Calculated properties

BaMn(SeO4)2 (R-3) by r²SCAN+U -> barium phonon band centre 80 cm^-1, manganese phonon band centre 182 cm^-1, selenium phonon band centre 335 cm^-1, oxygen phonon band centre 436 cm^-1
CuGaSe4Sn (No. 82) by r²SCAN+rVV10 -> copper phonon band centre 119 cm^-1, gallium phonon band centre 175 cm^-1, tin phonon band centre 140 cm^-1, selenium phonon band centre 150 cm^-1
Nb2PS10 (P21212) by r²SCAN+rVV10 -> niobium phonon band centre 236 cm^-1, phosphorus phonon band centre 411 cm^-1, sulfur phonon band centre 271 cm^-1
BaB4O7 (Pnma) by r2SCAN -> barium phonon band centre 115 cm^-1, boron phonon band centre 825 cm^-1, oxygen phonon band centre 587 cm^-1
FeO6SrTe (No. 5) by r²SCAN+U -> strontium phonon band centre 124 cm^-1, iron phonon band centre 299 cm^-1, tellurium phonon band centre 240 cm^-1, oxygen phonon band centre 441 cm^-1
Br2Hg3Te2 (No. 199) by r²SCAN+rVV10 -> mercury phonon band centre 62 cm^-1, tellurium phonon band centre 114 cm^-1, bromine phonon band centre 76 cm^-1
AsPSiZn (No. 9) by r2SCAN -> zinc phonon band centre 154 cm^-1, silicon phonon band centre 350 cm^-1, arsenic phonon band centre 187 cm^-1, phosphorus phonon band centre 314 cm^-1
AsP3 (Cm) by r²SCAN+rVV10 -> arsenic phonon band centre 163 cm^-1, phosphorus phonon band centre 283 cm^-1
monoclinic LaO4Ta by r2SCAN -> lanthanum phonon band centre 132 cm^-1, tantalum phonon band centre 176 cm^-1, oxygen phonon band centre 422 cm^-1
ordered Sr0.5Ca0.5F (No. 166) by r2SCAN -> strontium phonon band centre 119 cm^-1, calcium phonon band centre 161 cm^-1, fluorine phonon band centre 228 cm^-1
NbO6SnTi (No. 163) by r²SCAN+U -> mean phonon frequency 354 cm^-1, Debye temp. (from avg. phonon frequency) 679 K, largest phonon band gap 17 cm^-1, zero-point energy 65.8 meV per atom, specific heat cv at 298 K 0.487 J/(g K)
SrSi2 (P4332) by r2SCAN -> strontium phonon band centre 103 cm^-1, silicon phonon band centre 264 cm^-1